DFT results

DFT-PBEsol predicts that ZrTiTa$_2$Hf$_4$Ge$_4$ in Pmm2, orthorhombic has a volume of the conventional unit cell (12 atoms) of 216.2 Å³ and a volume per atom of 18.02 Å³. DFT-r2SCAN gives RbZn(CO3)F in P-6 a volume of the conventional unit cell (Z = 1) of 96.60 Å³ and a volume per atom of 13.80 Å³.